Calculated properties

At the PBE+U level, Rb4MgFe3F12 (C222) shows a unit cell volume (40 atoms) of 599.2 Å³. According to DFT-LDA, KMo3Te3 (P63/m) has a unit cell volume (14 atoms) of 346.3 Å³. At the PET-MAD-S 1.6 (machine-learned potential) level, Ga3Al3N4P2 (Cm) shows a cell volume V of 323.4 Å³, a number of formula units Z of 2 and a volume per atom of 13.47 Å³. According to MS2, Cs2Ag2TiS4 (P42/mcm) has a unit cell volume of 501.8 Å³ and a number of formula units Z of 2. According to r2SCAN+rVV10, Cs3PdCl (R3c) has a cell volume V (hexagonal axes, 30 atoms) of 1463 Å³. At the r²SCAN level, ilmenite-type MgSnO3 shows a unit cell volume (hexagonal axes) of 338.7 Å³ and a number of atoms in the cell of 30. According to r2SCAN+rVV10, P5N5Br10 (P1) has a conventional cell volume (20 atoms) of 519.4 Å³. According to GGA-PBEsol, MgGa2PbN4 (I-42m) has a cell volume (16 atoms) of 209.7 Å³.